{"compound": "orthorhombic YNi₅B₂", "space_group": "Immm, orthorhombic", "method": "r2SCAN meta-GGA", "free-carrier plasma frequency [eV]": 4.29, "Fermi-surface rms average of vF [×10⁵ m/s]": 3.98, "bulk resistivity × electron mean free path [×10⁻¹⁶ Ω m²]": 11.3, "plasma frequency along the direction where it is lowest [eV]": 3.32, "ħω_p (max) [eV]": 5.03, "ρ0λ along the best axis [×10⁻¹⁶ Ω m²]": 8.90}